Simulation summary

Q: What does DFT-r2SCAN give for Ag2CeS6Sc2 (C2/m)?
A: The principal component of the electric field gradient at the silver site is -8.93 ×10²¹ V/m², the EFG asymmetry (Ag) is 0.52, the principal component of the electric field gradient at the cerium site is 10.3 ×10²¹ V/m², the EFG asymmetry (Ce) is 0.25, the principal component of the electric field gradient at the scandium site is 1.06 ×10²¹ V/m² and the EFG asymmetry (Sc) is 0.37.

Task: estimate the DFT-r2SCAN result for Ag3TiZn12 (P4/mmm).
Answer: principal component of the electric field gradient at the titanium site 0.47 ×10²¹ V/m², EFG asymmetry (Ti) 0.00, size of the Ti NMR quadrupolar coupling CQ 2.79 MHz and Ti NQR frequency ν_NQR (highest line) 0.597 MHz

Q: What does DFT-r2SCAN give for CaYAu5Ga2 (P4/mmm)?
A: The principal component of the electric field gradient at the calcium site is 1.37 ×10²¹ V/m², the EFG asymmetry (Ca) is 0.00, the size of the Ca NMR quadrupolar coupling CQ is 1.35 MHz, the Ca NQR frequency ν_NQR (highest line) is 0.289 MHz, the principal component of the electric field gradient at the yttrium site is -1.70 ×10²¹ V/m² and the EFG asymmetry (Y) is 0.00.

Task: estimate the r2SCAN+rVV10 result for AgPaS4Tl2 (P2/m).
Answer: principal component of the electric field gradient at the silver site -1.49 ×10²¹ V/m² and EFG asymmetry (Ag) 0.72

Task: estimate the r2SCAN+rVV10 result for CsAgPb2Cl6 (P1).
Answer: principal component of the electric field gradient at the cesium site -4.76 ×10²¹ V/m², EFG asymmetry (Cs) 0.87, size of the Cs NMR quadrupolar coupling CQ 0.395 MHz, Cs NQR frequency ν_NQR (highest line) 0.078 MHz, principal component of the electric field gradient at the silver site -4.32 ×10²¹ V/m² and EFG asymmetry (Ag) 0.74

Task: estimate the DFT-r2SCAN result for Al7CuLa2 (P4mm).
Answer: principal component of the electric field gradient at the copper site 0.39 ×10²¹ V/m², EFG asymmetry (Cu) 0.00, size of the Cu NMR quadrupolar coupling CQ 2.10 MHz and Cu NQR frequency ν_NQR (highest line) 1.05 MHz

Q: What does DFT-r2SCAN give for Ta2FeCoRh2Zn2 (P-4m2)?
A: The principal component of the electric field gradient at the cobalt site is -0.11 ×10²¹ V/m², the EFG asymmetry (Co) is 0.00, the size of the Co NMR quadrupolar coupling CQ is 1.12 MHz, the Co NQR frequency ν_NQR (highest line) is 0.241 MHz, the principal component of the electric field gradient at the zinc site is -0.43 ×10²¹ V/m² and the EFG asymmetry (Zn) is 0.02.

Task: estimate the DFT-r2SCAN result for Al4Au4Ca3 (Immm).
Answer: principal component of the electric field gradient at the aluminum site 1.03 ×10²¹ V/m², EFG asymmetry (Al) 0.79, size of the Al NMR quadrupolar coupling CQ 3.66 MHz and Al NQR frequency ν_NQR (highest line) 1.00 MHz